First-principles data

Crystal  Space group  System  Functional  Remark  Result
BiAlCdTe  R3m, no. 160  holes  r2SCAN+SOC  The undoped crystal's own electrons and holes change the coefficient by 10 μV/K or more up to 10¹⁸ per cm³ at 300 K, up to 10¹⁹ at 600 K and up to 10¹⁹ at 900 K, and the second set's often at heavier doping and lower temperature too. Those values, of which some even have their sign reversed, hang on the gap, and on giving electrons and holes the same relaxation time. r2SCAN can close a real gap. HSE06 gives these bands a gap of 0.08 eV  Seebeck coefficient at 600 K (doping 1e+18 per cm³) 8 μV/K; Seebeck coefficient at 600 K (doping 1e+19 per cm³) 167 μV/K; Seebeck coefficient at 600 K (doping 1e+20 per cm³) 110 μV/K
NiGaO3  P-1  -  r2SCAN+U  -  volume 9 Å³/atom
Ca10Sr5Li2Si4S18  R-3m, no. 166  -  r2SCAN+rVV10  -  theoretical band gap 1.0 eV
Th3Y4KAs6Te2  P6_3/mmc, no. 194  -  r2SCAN meta-GGA  -  density 6.65 g/cm³; energy above competing phases 26 meV/atom; cohesive energy 5.24 eV/atom; states at Fermi level 0.33 per eV per atom
Al5Pd2La  Immm, no. 71  -  r2SCAN meta-GGA  -  elastic constant (C11) 173 GPa; elastic constant (C12) 72.2 GPa; elastic constant (C13) 49.8 GPa; elastic constant (C22) 171 GPa; elastic constant (C23) 77.0 GPa; elastic constant (C33) 172 GPa
TiSrSb  I4/mmm, no. 139  -  DFT (PBEsol)  -  bulk modulus 43 GPa
VCe2K2S6  C2/m, no. 12  -  HSE06 hybrid DFT  -  theoretical least direct gap 0.27 eV
DyNiGa4  Cmcm  -  r2SCAN meta-GGA  -  volume 17 Å³/atom
AgCu4La2Ge3  P-4m2, no. 115  -  r2SCAN meta-GGA  -  colour CIELAB (L*) 75; colour CIELAB (a*) 2; colour CIELAB (b*) 1; colour CIELAB (C*) 2
WTi3O9  C2, no. 5  -  r2SCAN+U  -  formation energy -2.9 eV/atom
CrInCl6  C2, no. 5  -  r2SCAN+U+rVV10  -  vibrational free energy (50 K) 35 meV/atom; vibrational free energy (100 K) 31 meV/atom; vibrational free energy (200 K) 14 meV/atom; vibrational free energy (298 K) -15 meV/atom; vibrational free energy (600 K) -143 meV/atom; vibrational free energy (1000 K) -372 meV/atom
C4H5O2N3  P21  -  r2SCAN+rVV10  -  electrons per atom (filled shells, C 2p) 2.4; band centre from the valence band top (filled shells, C 2p) -5.56 eV; electrons per atom (filled shells, H 1s) 0.5; band centre from the valence band top (filled shells, H 1s) -7.91 eV; electrons per atom (filled shells, O 2p) 4.7; band centre from the valence band top (filled shells, O 2p) -2.87 eV
Si5C3  Amm2, no. 38  under an applied pressure of 8 GPa  TM  -  volume 11 Å³/atom
Mn17Sc2C2  C2/m, no. 12  -  r2SCAN meta-GGA  -  mean Bader charge (Sc) 1.65 e; mean Bader charge (Mn) 0.00 e; mean Bader charge (C) -1.66 e
Sb4SiTe7  P-3m1, no. 164  holes  HSE06+SOC  -  Seebeck coefficient at 300 K (doping 1e+18 per cm³) 181 μV/K; Seebeck coefficient at 300 K (doping 1e+19 per cm³) 118 μV/K; Seebeck coefficient at 300 K (doping 1e+20 per cm³) 116 μV/K
B4AsSb3  I-42m, no. 121  -  r2SCAN meta-GGA  -  formation energy 0.2 eV/atom
Ta2Ru4SnGe  P-3m1  (10-13) surface  r2SCAN meta-GGA  -  work function 4.5 eV
LaP2  Cc, no. 9  -  r2SCAN meta-GGA  -  mean Bader basin volume (La) 21.3 Å³; mean Bader basin volume (P) 24.2 Å³
P42/mbc PdSe(110) on Cmcm InPO4(010)  -  -  r2SCAN+rVV10  -  work of separation 0.56 J/m²; shortest distance across 2.23 Å; interface dipole -1.61 eV
NpBa6O8  Fm-3m, no. 225  -  r2SCAN+U  -  net magnetic moment 0.2 μB/atom
Bi2Si3O9  P63/m  Pb on Bi's site, in the growth that favours it most  r2SCAN with HSE06 band edges  -  formation energy with Fermi level in mid gap 0.13 eV
TaV2Ga  P4/mmm  -  r2SCAN meta-GGA  -  resistivity times mean free path along worst axis 36.7 ×10⁻¹⁶ Ω m²
OsFeCsO6  P312, no. 149  -  r2SCAN+U  -  energy above hull 124 meV/atom; density 5.05 g/cm³; formation energy with spin-orbit coupling -1.388 eV/atom
Ag8SF6  R-3, no. 148  -  DFT (PBEsol)  without LO-TO splitting  highest zone-center phonon frequency 368 cm-1